Calculations on SrCu2Al in P63/mmc with r2SCAN yield a volume of the unit cell of 169.2 Å³ and a number of atoms in the cell of 8.
Calculations on CaAu2Si2 in I4/mmm with r2SCAN yield a volume of the unit cell (Z = 2) of 188.6 Å³.
Calculations on Na7Mg8Au7HfSn3Sb2O28 in P1 with r2SCAN yield a volume of the unit cell (56 atoms) of 686.6 Å³ and a volume per atom of 12.26 Å³.
Calculations on Mg3VO4 in Cmmm with r2SCAN yield a volume of the unit cell of 151.4 Å³, a number of atoms in the cell of 16 and a volume per atom of 9.460 Å³.
Calculations on LiCaPb in P-6m2 with r²SCAN+SOC yield a volume of the unit cell of 229.9 Å³, a number of atoms in the cell of 9 and a volume per atom of 25.55 Å³.
Calculations on Co2NiCu in P4mm with LDA yield a volume of the unit cell (Z = 1) of 40.90 Å³.
With r²SCAN+U, we obtain for CsPb2CeCl8 in P2/m a volume of the unit cell (Z = 1) of 421.1 Å³.
With SevenNet-0 (machine-learned potential), we obtain for KAuSeS in Pmc21 a volume of the unit cell (Z = 2) of 219.8 Å³.
With r²SCAN+D3(BJ), we obtain for LiAsO3 in R3m a volume of the unit cell (hexagonal axes) of 213.8 Å³, a number of atoms in the cell of 15 and a volume per atom of 14.26 Å³.
With PET-OMAD-S (machine-learned potential), we obtain for Ca2IrRhZn4 in Amm2 a volume of the unit cell (Z = 2) of 292.5 Å³.
With AM05, we obtain for cubic ZrO2 in Fm-3m a volume of the unit cell (12 atoms) of 130.0 Å³ and a volume per atom of 10.83 Å³.
With PET-OMat (a learned potential that was trained on PBE), at its own relaxed structure and not DFT's, we obtain for D024 HfPd3 a volume of the unit cell (16 atoms) of 257.8 Å³.
With r2SCAN, we obtain for K2YbMoO4(PO4) in Ibca a volume of the unit cell (104 atoms) of 1615 Å³.
With HISS+SOC, we obtain for InGa2Al3As6 in P3m1 a volume of the unit cell (12 atoms) of 281.0 Å³.
With GAM, we obtain for ZrNbTa2Si2 in P4mm a volume of the unit cell of 100.6 Å³ and a number of formula units Z of 1.
Calculations on Li5Fe3O8 in P2/m with PBE+U yield a volume of the unit cell (Z = 1) of 144.3 Å³.